Calculations on Ag2PSe4 (#63) with r²SCAN yield a ρλ along the worst axis of 79.6 ×10⁻¹⁶ Ω m².

With r²SCAN+rVV10, we obtain for C8H14Cl2N10 (#2) a closest H–N contact distance of 1.02 Å, a closest C–H contact distance of 1.08 Å, a closest C–N contact distance of 1.32 Å and a closest H–Cl contact distance of 2.28 Å.

Calculations on CuNiIO6 (#102) with r²SCAN yield a DOS at the Fermi level (SOC included) of 0.04 per eV per atom.

Calculations on ordered Ba0.5Sr0.5MgSi (#99) (at 300 kelvin) with r²SCAN yield a heat-carrier mean free path (median) of 50 nm, a median v_g (heat carriers) of 2.6 km s⁻¹ and a median lifetime of the phonons responsible for heat conduction of 18 ps.

With r²SCAN, we obtain for CuAlZrS4 (Imma) an electron band mass of 0.24 m_e.

Calculations on Ba3LaCd4 (P4/mmm) with r²SCAN yield a mean Bader basin volume V_Bader of Ba of 32.0 Å³, a mean Bader basin volume V_Bader of La of 28.1 Å³ and a mean Bader basin volume V_Bader of Cd of 40.6 Å³.

With r²SCAN, we obtain for YCuAu4Zn2 (#166) a spectral reflectance R(λ) at 450 nm of 65 %, a spectral reflectance R(λ) at 550 nm of 68 %, a spectral reflectance R(λ) at 633 nm of 78 % and a spectral reflectance R(λ) at 650 nm of 78 %.

With PBEsol+SOC, we obtain for TaRu3 (Pm-3m) a Δ_SC of 0.85 meV, a relative spread of the superconducting gap of 58 %, a λ_L of 33 nm, a coherence length of 81 nm, a γ (with electron-phonon mass enhancement) of 17 mJ/(K² mol of formula units) and a N_↑(E_F) + N_↓(E_F) of 1.02 per eV per atom.